First-principles data

Within DFT-r2SCAN, LaPd2Ge3 (space group I4/mmm) is found to have a R(450 nm) of 47 %, a R(550 nm) of 50 %, a R(633 nm) of 50 % and a R(650 nm) of 51 %. Within r2SCAN+rVV10, non-crystalline 49Al2O3·30P2O5·21B2O3 (remark: a learned potential made the glass) is found to have a minimum thermal conductivity κ_min at 300 K from the Cahill model of 1.1 W/(m K), a glass-limit thermal conductivity from Cahill's formula for T ≫ Θ_D of 1.3 W/(m K), a longitudinal sound velocity of 5.72 km/s and a S-wave velocity of 3.32 km/s. Within DFT-r2SCAN, RhRu5 (space group Cm, No. 8) is found to have an interband contribution to ε_2 at 0.5 eV of 95, an interband contribution to ε_2 at 0.75 eV of 65, an interband contribution to ε_2 at 1 eV of 53, an interband contribution to ε_2 at 1.25 eV of 44, an interband contribution to ε_2 at 1.5 eV of 45 and an interband contribution to ε_2 at 2 eV of 54. Within r2SCAN+rVV10, the (110) surface plane of NbTl3Se4 (space group I-43m, No. 217) (top layer a half layer of Tl, then Se) is found to have an outward relaxation of surface Tl atoms relative to the slab center of -0.45 angstrom. Within DFT-r2SCAN, the (01-12) surface plane of barium zinc niobate (space group P-3m1, No. 164) (top layer a half layer of O, then BaNbO) is found to have a surface energy γ of 0.91 J/m^2. GdMoO4Br (space group P-1) was studied in DFT-r2SCAN, where its heat of formation equals -2.61 eV/atom. Within DFT-r2SCAN, NbSBr (space group F-43m, No. 216) is found to have a density-of-states mass of conduction electrons of 3.8 m_0, a conduction-band effective DOS at 300 K of 1.8e+20 per cm³, an energy of the next same-spin conduction band above the lowest conduction band of 0.17 eV, an absolute energy difference between the majority- and minority-spin conduction band edges of 0.22 eV, a hole effective mass of 8.6 m_0 and a density of states effective mass of holes of 10 m_0. Within vdW-DF3-opt1, Li7O2I3 (space group I4/mmm, No. 139) is found to have a calculated lowest direct bandgap of 4.318 eV. Within DFT-r2SCAN, Cr2ZnBaO8 (space group R-3, No. 148) is found to have a valence-band hole effective mass within the ab plane of 2.9 m_0. SCBO (space group I-42m, No. 121) was studied in DFT-r2SCAN, where its shear modulus equals 31.7 GPa, its modulus of elasticity in tension equals 83.8 GPa, its Poisson ratio equals 0.32, its ρ_calc equals 4.08 g cm⁻³, its B equals 60.9 GPa and its universal anisotropy index A^U equals 11. Experiment gives SrCu2(BO3)2 (I-42m) a density of 4.1 g/cm³ (tetragonal). SnKAs (space group P6_3mc, No. 186) was studied in r2SCAN+SOC, where its spin-splitting energy ΔE (VB) equals 50 meV, its energy separation of the spin-split conduction bands equals 7 meV and its conduction-band spin-splitting coefficient α equals 0.56 eV Å. FeAc2N3 (space group Immm, No. 71) was studied in DFT-r2SCAN, where its atomic volume equals 16.4 Å³ per atom.